Calculated properties

| crystal | space group | method | remark | result |
|---|---|---|---|---|
| Ba$_{4}$BiSbO | I4mm | r²SCAN+SOC | The undoped crystal's own electrons and holes change the coefficient by 10 μV/K or more up to 10¹⁹ per cm³ at 900 K, and the second set's often at heavier doping and lower temperature too. Those values hang on the gap, and on giving electrons and holes the same relaxation time. r2SCAN usually makes a gap too narrow. HSE06 gives these bands a gap of 0.70 eV | undoped Seebeck coefficient (a, 300 K) 21 μV/K; undoped Seebeck coefficient (a, 900 K) -18 μV/K; undoped Seebeck coefficient (c, 300 K) -400 μV/K; undoped Seebeck coefficient (c, 600 K) -333 μV/K; undoped Seebeck coefficient (c, 900 K) -289 μV/K |
| LaBiOS$_{2}$ | P4/nmm | r²SCAN+SOC | The undoped crystal's own electrons and holes change the coefficient by 10 μV/K or more up to 10¹⁸ per cm³ at 600 K and up to 10¹⁹ at 900 K, and the second set's often at heavier doping and lower temperature too. Those values, of which some even have their sign reversed, hang on the gap, and on giving electrons and holes the same relaxation time. r2SCAN usually makes a gap too narrow. HSE06 gives these bands a gap of 0.68 eV | undoped Seebeck coefficient (a, 300 K) -202 μV/K; undoped Seebeck coefficient (a, 600 K) -135 μV/K; undoped Seebeck coefficient (a, 900 K) -129 μV/K; undoped Seebeck coefficient (c, 300 K) 728 μV/K; undoped Seebeck coefficient (c, 600 K) 541 μV/K; undoped Seebeck coefficient (c, 900 K) 571 μV/K |
| Sr$_{3}$Zn$_{2}$P$_{4}$ | C2/m | HSE06+SOC | - | undoped Seebeck coefficient (third, 300 K) 349 μV/K; undoped Seebeck coefficient (third, 600 K) 241 μV/K; undoped Seebeck coefficient (third, 900 K) 191 μV/K |
| Zr$_{3}$Sn$_{2}$S$_{8}$ | C2/m | r²SCAN+SOC | The undoped crystal's own electrons and holes change the coefficient by 10 μV/K or more up to 10¹⁸ per cm³ at 600 K and up to 10¹⁹ at 900 K, and the second set's often at heavier doping and lower temperature too. Those values hang on the gap, and on giving electrons and holes the same relaxation time. r2SCAN usually makes a gap too narrow. HSE06 gives these bands a gap of 1.03 eV | undoped Seebeck coefficient (best conducting, 600 K) 64 μV/K; undoped Seebeck coefficient (best conducting, 900 K) 146 μV/K; undoped Seebeck coefficient (second, 600 K) 512 μV/K; undoped Seebeck coefficient (second, 900 K) 340 μV/K; undoped Seebeck coefficient (third, 600 K) -479 μV/K; undoped Seebeck coefficient (third, 900 K) -352 μV/K |
| K3Ag3As2 | R-3m | r²SCAN+SOC | - | undoped Seebeck coefficient (a, 600 K) -717 μV/K; undoped Seebeck coefficient (a, 900 K) -563 μV/K; undoped Seebeck coefficient (c, 900 K) 101 μV/K |
| LaTiAsO$_{2}$ | Cmcm | HSE06+SOC | - | undoped Seebeck coefficient (300 K) -50 μV/K; undoped Seebeck coefficient (600 K) -21 μV/K; undoped Seebeck coefficient (900 K) -5 μV/K |
| Ba$_{2}$ZnSbN | P2$_{1}$/m | r²SCAN+SOC | The undoped crystal's own electrons and holes change the coefficient by 10 μV/K or more up to 10¹⁸ per cm³ at 600 K and up to 10¹⁹ at 900 K, and the second set's often at heavier doping and lower temperature too. Those values hang on the gap, and on giving electrons and holes the same relaxation time. r2SCAN usually makes a gap too narrow. HSE06 gives these bands a gap of 0.96 eV | undoped Seebeck coefficient (300 K) 552 μV/K; undoped Seebeck coefficient (600 K) 279 μV/K; undoped Seebeck coefficient (900 K) 194 μV/K |
| Cu$_{2}$ZnSnSe$_{2}$S$_{2}$ | Fmm2 | r²SCAN+SOC | The undoped crystal's own electrons and holes change the coefficient by 10 μV/K or more up to 10¹⁸ per cm³ at 300 K, up to 10¹⁹ at 600 K and up to 10²⁰ at 900 K, and the second set's often at heavier doping and lower temperature too. Those values, of which some even have their sign reversed, hang on the gap, and on giving electrons and holes the same relaxation time. r2SCAN usually makes a gap too narrow. HSE06 gives these bands a gap of 0.82 eV | undoped Seebeck coefficient (c, 300 K) -201 μV/K; undoped Seebeck coefficient (c, 600 K) -106 μV/K; undoped Seebeck coefficient (c, 900 K) -72 μV/K |